When bismuth copper selenide (BiCuSe2) in R-3m, No. 166 is calculated with r2SCAN (remark: without LO-TO splitting), the highest Γ-point phonon frequency is 165 cm-1.
We ran r2SCAN on beryllium in P63/mmc, No. 194 (at 10 GPa) (remark: without LO-TO splitting) and found that its highest Γ-point phonon frequency is 774 cm-1.